{"formula": "tetragonal ScPO₄ (110) on a trigonal SiO₂ (101̄0) substrate", "xc": "r2SCAN+rVV10", "closest atomic contact across the interface [Å]": 1.68}
{"formula": "tetragonal NbAs (001) on a monoclinic CuAl (112̄) substrate", "xc": "r2SCAN+rVV10", "closest atomic contact across the interface [Å]": 2.45}
{"formula": "rhombohedral Zr₃O (101̄1) on a cubic Cu₃TaS₄ (100) substrate", "xc": "r2SCAN+rVV10", "closest atomic contact across the interface [Å]": 2.52, "interfacial dipole energy [eV]": -2.28}
{"formula": "rhombohedral PtTe (0001) on a trigonal Te (101̄0) substrate", "xc": "r2SCAN+rVV10", "closest atomic contact across the interface [Å]": 3.31, "interfacial dipole energy [eV]": 0.03}
{"formula": "rutile IrO₂ (100) on an orthorhombic AlTaO₄ (010) substrate", "xc": "r2SCAN+rVV10", "closest atomic contact across the interface [Å]": 1.80, "interfacial dipole energy [eV]": 0.78}
{"formula": "bcc Li (100) on a tetragonal NbAs (001) substrate, coincidence cell 2", "xc": "r2SCAN+rVV10", "closest atomic contact across the interface [Å]": 2.48}
{"formula": "Pm-3m HfRu(110) on P42/mnm ZnSb2O6(100)", "xc": "r2SCAN+rVV10", "closest atomic contact across the interface [Å]": 2.03, "interfacial dipole energy [eV]": -1.51}
{"formula": "orthorhombic Sr₂In₂O₅ (100) on a monoclinic Al₂O₃ (100) substrate", "xc": "r2SCAN+rVV10", "closest atomic contact across the interface [Å]": 1.81, "interfacial dipole energy [eV]": -0.510}
{"formula": "R-3m LiPb(11-20) on Ia-3 In2O3(110)", "xc": "r2SCAN+rVV10", "closest atomic contact across the interface [Å]": 1.81, "interfacial dipole energy [eV]": -0.51}
{"formula": "hexagonal Ti (101̄1) on a cubic CsCl (110) substrate", "xc": "r2SCAN+rVV10", "closest atomic contact across the interface [Å]": 2.60, "interfacial dipole energy [eV]": 2.89}
{"formula": "tetragonal BaNb₄O₆ (100) on an orthorhombic AgCuS (010) substrate", "xc": "r2SCAN+rVV10", "closest atomic contact across the interface [Å]": 2.51, "interfacial dipole energy [eV]": -1.78}
{"formula": "tetragonal Sn (101) on a monoclinic Y₂SiO₅ (201̄) substrate", "xc": "r2SCAN+rVV10", "closest atomic contact across the interface [Å]": 2.10, "interfacial dipole energy [eV]": 1.02}